Calculated properties

CuAl2-type NiTa2 in #140; r²SCAN; electrons per atom (filled shells, Ta 5d): 4.1; band centre from the Fermi level (filled shells, Ta 5d): -2.23 eV; electrons per atom (filled shells, Ni 3d): 8.7; band centre from the Fermi level (filled shells, Ni 3d): -2.83 eV